Computed values

Calculations on Rb2SnTa2O7 (Fmm2) with HSE06 yield a theoretical least direct gap of 4.21 eV.